Computed values

At the r2SCAN level, Sr₃Mg₉Zn₂ in Immm, orthorhombic shows a free-carrier plasma energy without interband screening of 4.13 eV, an unscreened plasma energy (minimum over polarisation directions) of 3.63 eV, a lowest plasmon energy ħω_pl of 9.89 eV, a plasmonic quality factor −ε1/ε2 at 633 nm of 1.2, a solar absorptance of an opaque sample of 25 % and a visible light transmittance of a 10 nm film of 34 %.

At the r2SCAN level, HgPu₂O₂ in I4/mmm, tetragonal shows a free-carrier plasma energy without interband screening of 2.09 eV, a lowest plasmon energy ħω_pl of 13.96 eV, a plasmonic quality factor −ε1/ε2 at 633 nm of 0.44, a solar absorptance of an opaque sample of 52 %, a visible light transmittance of a 10 nm film of 58 % and a ⟨ε2^inter⟩ (800–2500 nm) of 24.

According to r2SCAN, Sc₃Ag₂Al₄ in C2/m, monoclinic has a free-carrier plasma energy without interband screening of 3.63 eV, an unscreened plasma energy (minimum over polarisation directions) of 3.14 eV, a lowest plasmon energy ħω_pl of 13.34 eV, a plasmonic quality factor −ε1/ε2 at 633 nm of 0.20, a solar absorptance of an opaque sample of 43 % and a visible light transmittance of a 10 nm film of 35 %.

At the r2SCAN level, La₂Au₃Al in Fmmm, orthorhombic shows a free-carrier plasma energy without interband screening of 3.84 eV, a lowest plasmon energy ħω_pl of 11.91 eV, a plasmonic quality factor −ε1/ε2 at 633 nm of 0.70, a solar absorptance of an opaque sample of 36 %, a visible light transmittance of a 10 nm film of 39 % and a width of the hyperbolic frequency range of 0.00 eV.

At the r2SCAN level, Sc₃HfIr₂ in Pmc2₁, orthorhombic shows a free-carrier plasma energy without interband screening of 2.11 eV, an unscreened plasma energy (minimum over polarisation directions) of 1.72 eV, a lowest plasmon energy ħω_pl of 13.45 eV, a solar absorptance of an opaque sample of 48 %, a visible light transmittance of a 10 nm film of 27 % and a width of the hyperbolic frequency range of 0.00 eV.

According to r2SCAN, Rh₂Ir₂Pt in P3̄m1, trigonal has a free-carrier plasma energy without interband screening of 7.57 eV, an unscreened plasma energy (minimum over polarisation directions) of 6.60 eV, a plasmonic quality factor −ε1/ε2 at 633 nm of 0.73, a solar absorptance of an opaque sample of 20 %, a visible light transmittance of a 10 nm film of 11 % and a width of the hyperbolic frequency range of 0.00 eV.

At the r2SCAN level, RuIr3Si2 in Pmc21 shows a free-carrier plasma energy without interband screening of 2.95 eV, an unscreened plasma energy (minimum over polarisation directions) of 2.73 eV, a solar absorptance of an opaque sample of 43 %, a visible light transmittance of a 10 nm film of 18 %, a width of the hyperbolic frequency range of 0.00 eV and a ⟨ε2^inter⟩ (800–2500 nm) of 38.

At the r2SCAN level, Ti2Ni2Rh2GaAl in P-4m2 shows a free-carrier plasma energy without interband screening of 2.01 eV, an unscreened plasma energy (minimum over polarisation directions) of 1.71 eV, a lowest plasmon energy ħω_pl of 16.90 eV, a solar absorptance of an opaque sample of 46 %, a visible light transmittance of a 10 nm film of 16 % and a width of the hyperbolic frequency range of 0.00 eV.